Computed values

r2SCAN run on Hf2Co2Si (space group Cmmm) finished: sizes of spin moments (with spin-orbit coupling, Co) = 0.92 μB